Simulation summary

At the PET-OMat-S (machine-learned potential) level, monoclinic ordered Ag₂Si₀.₅Ge₀.₅Te₃ (Cm) shows a volume of the conventional unit cell of 763.1 Å³ and a number of atoms in the cell of 24.

According to GGA-PBEsol, orthorhombic stannous sulfide (Pnma) has a unit cell volume (8 atoms) of 187.8 Å³ and a volume per atom of 23.48 Å³.

At the PET-OMat-S (machine-learned potential) level, orthorhombic cesium lead iodide dibromide (Cmc2₁) shows a cell volume V (Z = 4) of 871.2 Å³.

According to GFN1-xTB (tight binding), Si3Sn (P-4m2) has a unit-cell volume of 96.41 Å³ and a number of formula units Z of 1.